Computed values

SevenNet-0 (machine-learned potential) run on ordered Zn0.25Cd0.75Se (Amm2) finished: conventional cell volume (16 atoms) = 473.9 Å³, volume per atom = 29.62 Å³
PET-MAD-S 1.6+D3(BJ) (machine-learned potential) run on SiSeS (Ima2) finished: cell volume = 316.6 Å³, number of atoms in the cell = 12, volume per atom = 26.39 Å³
DFT-r2SCAN run on Li2FeInO4 (Pm) finished: cell volume V = 94.48 Å³, number of formula units Z = 1
PET-OMat-S (machine-learned potential) run on NbCrN2 (Pmm2) finished: conventional cell volume = 38.49 Å³, number of atoms in the cell = 4, volume per atom = 9.622 Å³
PET-OMAD-S+D3(BJ) (machine-learned potential) run on ordered BiSbS0.5Te2.5 (Pm) finished: conventional cell volume (10 atoms) = 292.1 Å³, volume per atom = 29.21 Å³
DFT-r2SCAN run on LaCmV2O8 (I-4m2) finished: unit-cell volume (24 atoms) = 353.3 Å³
RPBE run on HoMnO3 (P63cm) finished: cell volume V (30 atoms) = 384.3 Å³
DFT-HSE06 run on CoRhAg2Te8 (C2/m) finished: unit cell volume = 631.1 Å³, number of formula units Z = 2
DFT-r2SCAN run on Ti5Rh6Cu (Immm) finished: volume of the unit cell (Z = 2) = 345.4 Å³, volume per atom = 14.39 Å³
DFT-r2SCAN run on La2O2Te (I4/mmm) finished: unit cell volume (Z = 2) = 224.6 Å³
DFT-r2SCAN run on YSc3Fe6Si2 (P3m1) finished: conventional cell volume = 180.4 Å³, number of formula units Z = 1
DFT-HSE06 run on ordered In0.6Al0.4P0.8Sb0.2 (R3m) finished: volume of the unit cell (hexagonal axes) = 754.3 Å³, number of atoms in the cell = 30
DFT-PBE run on PtAgCu3 (R3m) finished: unit cell volume (hexagonal axes) = 210.9 Å³, number of formula units Z = 3
DFT-HSE06 run on AuGaS2 (I-42d) finished: cell volume V = 339.0 Å³, number of atoms in the cell = 16
DFT-PBE run on NbCo2Al (P4/mmm) finished: volume of the conventional unit cell (Z = 1) = 51.53 Å³
DFT-r2SCAN run on GaPO4 (F-43m) finished: unit cell volume = 447.8 Å³, number of atoms in the cell = 24